DFT results

HfWSi in F-43m, cubic
functional: r2SCAN
energy width of the hyperbolic regime: 0.00 eV
chroma in the L*a*b* color space: 14
lightness L*: 85
a* (CIE 1976 L*a*b*): 1
CIE 1976 colour parameter b*: 14
smallest principal plasma frequency ħω_p: 3.15 eV

BaPd2As2 in P4/mmm
functional: r2SCAN
magnetic moment per atom: 0.00 μB/atom